Calculated properties

SevenNet-l3i5 (machine-learned potential) gives MnCoNiSi [F-43m] a volume of the unit cell (Z = 4) of 180.2 Å³ and a volume per atom of 11.26 Å³. DFT (PBEsol) gives InSr2NaI4Br2 [P1] a volume of the unit cell of 406.9 Å³ and a number of atoms in the cell of 10. HSE06 hybrid DFT gives rock-salt titanium carbide [Fm-3m] a volume of the unit cell (Z = 4) of 79.79 Å³. PBE+D3(BJ) predicts that WMo2ReSe8 [P-6m2] has a volume of the unit cell (12 atoms) of 234.3 Å³. rev-vdW-DF2 predicts that CZTS [P4mm] has a volume of the unit cell of 165.1 Å³ and a number of formula units Z of 1. PBE+U gives CrNiK3O4 [Cmcm] a volume of the unit cell (36 atoms) of 626.0 Å³ and a volume per atom of 17.39 Å³. PET-MAD-S 1.6 (machine-learned potential) gives Ga3Ti5 [Cmmm] a volume of the unit cell (16 atoms) of 255.8 Å³. r2SCAN meta-GGA gives WZr2C2P [R3m] a volume of the unit cell (hexagonal axes) of 248.8 Å³ and a number of atoms in the cell of 18. DFT (PBE) gives WTaN2 [P3m1] a volume of the unit cell of 50.30 Å³ and a number of formula units Z of 1. r2SCAN meta-GGA predicts that GaSbO3 [R3m] has a volume of the unit cell (hexagonal axes, Z = 3) of 189.8 Å³. DFT (PBEsol) predicts that Al3Cu2Co [P3m1] has a volume of the unit cell of 77.71 Å³ and a number of atoms in the cell of 6. r2SCAN meta-GGA gives Zn2Ca2P3 [C2/m] a volume of the unit cell of 554.1 Å³, a number of atoms in the cell of 28 and a volume per atom of 19.79 Å³. r2SCAN meta-GGA predicts that Ac2SnTe [I41/amd] has a volume of the unit cell of 632.0 Å³, a number of atoms in the cell of 16 and a volume per atom of 39.50 Å³. r2SCAN+U gives Mg5O10As2 [P-1] a volume of the unit cell of 200.8 Å³ and a number of formula units Z of 1. mBEEF predicts that Al4Co3Ir [P4/mmm] has a volume of the unit cell (8 atoms) of 93.36 Å³. HSE06+D3(BJ) predicts that BiAsSeTe2 [P2/m] has a volume of the unit cell of 277.6 Å³, a number of atoms in the cell of 10 and a volume per atom of 27.76 Å³.